Computed values

With MACE-MPA-0 (machine-learned potential), we obtain for Ga3AlP4 (P3m1) a unit-cell volume of 167.7 Å³, a number of atoms in the cell of 8 and a volume per atom of 20.96 Å³.

With r2SCAN meta-GGA, we obtain for Zr5ZnSb3 (P63/mcm) a unit cell volume (Z = 2) of 378.2 Å³.

Calculations on Ti5ReMo2 (Pmm2) with r2SCAN+SOC yield a conventional cell volume (8 atoms) of 129.2 Å³ and a volume per atom of 16.15 Å³.

With PET-OMat-S (machine-learned potential), we obtain for monoclinic PdCu<sub>3</sub>Au (Cm) a unit cell volume of 138.2 Å³, a number of formula units Z of 2 and a volume per atom of 13.82 Å³.

Calculations on trigonal CaYCu<sub>2</sub>Sn<sub>2</sub> (P-3m1) with PET-MAD-S 1.6 (machine-learned potential) yield a unit cell volume of 135.4 Å³ and a number of atoms in the cell of 6.

With r2SCAN+U, we obtain for tetragonal LuUF<sub>8</sub> (P-4) a conventional cell volume of 123.6 Å³ and a number of formula units Z of 1.

Calculations on SiC2As4 (Pn-3m) with GGA-PBEsol yield a conventional cell volume (Z = 2) of 967.7 Å³.

Calculations on WMoS3O (Amm2) with r2SCAN meta-GGA yield a volume of the conventional unit cell of 195.8 Å³ and a number of formula units Z of 2.

With TM, we obtain for cubic MoCu<sub>3</sub> (Fm-3m) a unit cell volume (Z = 4) of 198.9 Å³.

Calculations on Ta2AsO6F (Imma) with r2SCAN meta-GGA yield a unit cell volume (40 atoms) of 553.6 Å³.

With HSE06 hybrid DFT, we obtain for TaMoO4 (P-421m) a unit-cell volume (Z = 4) of 283.2 Å³ and a volume per atom of 11.80 Å³.

With MS1, we obtain for tetragonal RhCu<sub>2</sub>Al<sub>4</sub> (I4/mmm) a cell volume V (14 atoms) of 202.5 Å³.

Calculations on rhombohedral ScRuFe<sub>2</sub>O<sub>6</sub> (R3) with GGA-PBEsol yield a volume of the conventional unit cell (hexagonal axes) of 312.0 Å³ and a number of atoms in the cell of 30.

Calculations on monoclinic Zn<sub>3</sub>Pt<sub>2</sub>Ga<sub>4</sub> (C2/m) with r2SCAN meta-GGA yield a conventional cell volume of 285.9 Å³, a number of formula units Z of 2 and a volume per atom of 15.88 Å³.

With r2SCAN meta-GGA, we obtain for orthorhombic InTa<sub>3</sub>N<sub>6</sub> (Ibca) a conventional cell volume (Z = 8) of 965.6 Å³ and a volume per atom of 12.07 Å³.

Calculations on Ba2CaAl2As4 (C2/m) with r2SCAN meta-GGA yield a unit-cell volume (Z = 2) of 488.4 Å³.

Calculations on cubic Pt<sub>3</sub>PbH (Pm-3m) with r2SCAN+rVV10 yield a unit cell volume (Z = 1) of 71.30 Å³.

With RPBE, we obtain for CaAlSiN3 (Cc) a unit cell volume of 292.3 Å³ and a number of formula units Z of 4.

With PET-OMat-S (machine-learned potential), we obtain for orthorhombic Sr<sub>3</sub>Ca<sub>3</sub>Zn<sub>2</sub> (Pmma) a unit cell volume of 602.1 Å³ and a number of formula units Z of 2.

With optB86b-vdW, we obtain for tetragonal AcBiTe (I4/mmm) a volume of the unit cell (Z = 4) of 418.0 Å³ and a volume per atom of 34.83 Å³.

Calculations on CaGa4O7 (C2/c) with PET-MAD-S 1.6 (machine-learned potential) yield a cell volume V (48 atoms) of 650.2 Å³.

With r2SCAN+rVV10, we obtain for hexagonal ScCuGe (P-62m) a unit cell volume (9 atoms) of 143.4 Å³.

With GGA-PBEsol, we obtain for monoclinic Ag<sub>2</sub>HgGeTeS<sub>3</sub> (Cm) a volume of the conventional unit cell (16 atoms) of 386.6 Å³.

With BEEF-vdW, we obtain for Ti2Ag2Cu2InAl (P-4m2) a volume of the conventional unit cell of 131.3 Å³, a number of formula units Z of 1 and a volume per atom of 16.42 Å³.